| crystal | space group | system | functional | remark | net spin moment [μB/atom] |
|---|---|---|---|---|---|
| Rb₃SrCe₂S₆ | C2/m | - | r2SCAN+rVV10 | - | 0.0 |
| Zn4Si | I4/m | - | DFT (r2SCAN) | - | 0.0 |
| NiAg₂Mn₂O₆ | R3 | at 2 GPa | rMS-RPBEl | - | 0.2 |
| Ba₂Gd₂Co₄O₁₁ | P2/m | - | r2SCAN+U | - | 0.0 |
| TiCoNiSn | F4̄3m | - | DFT (r2SCAN) | - | 0.0 |
| Sc₃Zn₄Al₂ | C2/m | - | DFT (r2SCAN) | - | 0.1 |
| YbFe₄Ge₂ | P4₂/mnm | - | DFT (r2SCAN) | - | 1.5 |
| MnPd₃Cu | C2/c | - | DFT (r2SCAN) | - | 0.0 |
| LiFe2(PO4)3 | R-3 | - | r2SCAN+U | - | 0.0 |
| Ho₄Ga₂AlSi₂ | Amm2 | - | DFT (r2SCAN) | 4f moments left out; the magnetic order is undecided | 0.0 |
| Co₂GaGe | Fm3̄m | on the lattice of Co2AlGe | DFT-PBEsol | - | 0.3 |
| NpAlGa | P6/mmm | P6/mmm order with 20% unlike pairs | DFT (LDA) | - | 0.6 |
| Ca₁₀Sc₂N₇ | P3̄m1 | - | DFT (r2SCAN) | - | 0.0 |
| CuGa3Se5 | P1 | - | r2SCAN+rVV10 | - | 0.0 |
| KSrNb₂O₆F | Immm | - | DFT (r2SCAN) | - | 0.0 |
| SrCoNbO₅ | C2/c | - | r2SCAN+U | - | 0.0 |
| Na₄MnSbO₆ | P1 | - | r2SCAN+U | - | 0.3 |
| Ag₂PdIrF₈ | P1̄ | - | DFT (r2SCAN) | - | 0.0 |
| MnPtO₃ | R3̄ | - | DFT (r2SCAN) | - | 0.0 |
| PuIn₃ | P4/mmm | +2.4% biaxial strain in the (001) plane, other dimensions held | DFT-PBEsol | not the ground state | 0.0 |
| FeCu₃ | P4/mmm | - | TM | - | 0.0 |
| Ag2Sb2MnTe6 | C2/m | - | DFT (r2SCAN) | - | 0.4 |
| Cr₂Se₂IBr | Imm2 | - | r2SCAN+rVV10 | the magnetic order is undecided | 1.0 |
| MgCdSe₂ | Pna2₁ | - | HSEsol | - | 0.0 |